| Formula | Symmetry | System | Theory | ΔBE (initial-state contribution) [eV] |
|---|---|---|---|---|
| ordered Hf0.75Ti0.25N | Pm-3m | Ti 2p core level, reference: titanium, in space group 194 | r2SCAN | 1.14 |